Calculated properties

Task: estimate the SCAN result for AgAl (Cmmm, no. 65).
Answer: unit cell volume 224.6 Å³ and number of atoms in the cell 12

Task: estimate the r2SCAN result for Ni3PdSn4 (P21/m).
Answer: unit cell volume 284.5 Å³ and number of formula units Z 2

Task: estimate the PBEsol result for KBaSeBr (P4/mmm, no. 123).
Answer: unit cell volume 139.5 Å³, number of formula units Z 1 and volume per atom 34.88 Å³

Task: estimate the PBE result for rock-salt PbSe (Fm-3m).
Answer: unit cell volume (8 atoms) 239.3 Å³

Task: estimate the PBE result for Cs6OBr4 (R-3c, no. 167).
Answer: unit cell volume (hexagonal axes) 3012 Å³, number of formula units Z 6 and volume per atom 45.63 Å³

Q: What does r²SCAN+rVV10 give for Cu3P (I-4, no. 82)?
A: The unit cell volume (Z = 8) is 394.2 Å³ and the volume per atom is 12.32 Å³.

Q: What does PBE+U give for TlFeSe2O8 (P321)?
A: The unit cell volume is 207.4 Å³ and the number of formula units Z is 1.

Task: estimate the HSE06 result for CsGaF4 (I41/amd, no. 141).
Answer: unit cell volume (24 atoms) 589.4 Å³ and volume per atom 24.56 Å³

Task: estimate the r2SCAN result for Mg3GeTe4 (I-42m, no. 121).
Answer: unit cell volume (16 atoms) 557.9 Å³

Q: What does HSE06 give for VW (Cmmm)?
A: The unit cell volume is 57.95 Å³, the number of formula units Z is 2 and the volume per atom is 14.49 Å³.

Task: estimate the r2SCAN result for ScCd3 (P63/mmc, no. 194).
Answer: unit cell volume (8 atoms) 168.7 Å³

Q: What does PET-OMat-S (machine-learned potential) give for Ru4Te5Se3 (R3, no. 146)?
A: The unit cell volume (hexagonal axes) is 748.4 Å³ and the number of formula units Z is 3.